Simulation summary

Compound & Symmetry & Functional & Remark & Result \\
\hline
pseudowollastonite-type BaGeO$_{3}$ & C2/c, #15 & hybrid DFT (HSE06) & - & cell volume V (Z = 12) 1100 Å³ \\
monoclinic Cu$_{3}$AuAg$_{8}$ & C2/m, #12 & SOGGA & - & unit cell volume (24 atoms) 365.2 Å³ \\
CaMg2Cu2 & I4/mmm & optB88-vdW & - & unit cell volume 204.1 Å³; number of formula units Z 2; volume per atom 20.41 Å³ \\
monoclinic InSe & - & PBE+D3(BJ) & - & cell volume V 207.3 Å³; number of formula units Z 4; volume per atom 25.91 Å³ \\
rutile NiF$_{2}$ & P4$_{2}$/mnm, #136 & MACE-MPA-0 (machine-learned potential) & - & unit cell volume 68.01 Å³; number of formula units Z 2 \\
monoclinic Na & C2/m, #12 & PET-OMAD-S (machine-learned potential) & doubtful & unit-cell volume 218.6 Å³; number of atoms in the cell 6 \\
hexagonal Zr$_{5}$Ir$_{3}$H & P6$_{3}$/mcm, #193 & DFT (r2SCAN) & - & unit-cell volume 310.7 Å³; number of atoms in the cell 18 \\
tetragonal AgSbOS & P4/nmm, #129 & rev-vdW-DF2 & - & unit-cell volume 134.9 Å³; number of formula units Z 2; volume per atom 16.86 Å³ \\
LiPtSn & F-43m & r2SCAN+rVV10 & - & conventional cell volume 230.9 Å³; number of formula units Z 4 \\
tetragonal Rb$_{2}$LiBiCl$_{6}$ & P4/mmm, #123 & DFT (LDA) & - & volume of the unit cell 283.2 Å³; number of formula units Z 1 \\
orthorhombic Ta$_{3}$SiC & Cmcm, #63 & DFT (r2SCAN) & - & volume of the unit cell (Z = 4) 283.2 Å³ \\
HgZnO2 & R3m & r2SCAN0 & - & unit cell volume (hexagonal axes) 336.6 Å³; number of formula units Z 6 \\
tetragonal Fe$_{5}$Pt$_{3}$ & P4/mmm, #123 & DFT (r2SCAN) & - & unit-cell volume 105.6 Å³; number of formula units Z 1 \\
trigonal Ga$_{3}$NAs$_{2}$ & P3m1, #156 & DFT (r2SCAN) & - & unit cell volume (6 atoms) 112.8 Å³; volume per atom 18.80 Å³ \\
LaTaO4 & Cmc21 & SevenNet-0 (machine-learned potential) & - & cell volume (Z = 4) 337.8 Å³ \\
hexagonal SrAuSi & P$\bar{6}$m2, #187 & DFT (r2SCAN) & - & unit cell volume 73.62 Å³; number of atoms in the cell 3 \\
hexagonal B$_{2}$NSb & P$\bar{6}$m2, #187 & r2SCAN+rVV10 & - & cell volume V (Z = 1) 63.34 Å³ \\
tetragonal Hf$_{5}$MnSb$_{2}$ & I4/mcm, #140 & DFT (r2SCAN) & - & conventional cell volume (Z = 4) 661.8 Å³ \\
trigonal PbAg$_{2}$S$_{2}$ & P$\bar{3}$m1, #164 & DFT (LDA) & - & cell volume V 102.9 Å³; number of formula units Z 1 \\
hexagonal Ru$_{5}$Co & P$\bar{6}$m2, #187 & DFT (PBEsol) & - & cell volume V (6 atoms) 77.26 Å³ \\
monoclinic KBiSI$_{2}$ & P2$_{1}$/m, #11 & DFT (r2SCAN) & - & volume of the unit cell 375.1 Å³; number of atoms in the cell 10; volume per atom 37.51 Å³ \\
PtO & Pnma & DFT (r2SCAN) & - & cell volume (Z = 4) 97.12 Å³ \\
Na6Si3OS8 & P21/c & DFT (r2SCAN) & - & cell volume 1577 Å³; number of formula units Z 4 \\
trigonal Hg$_{6}$S$_{5}$Te & P3m1, #156 & DFT (PBEsol) & - & volume of the unit cell (12 atoms) 321.1 Å³ \\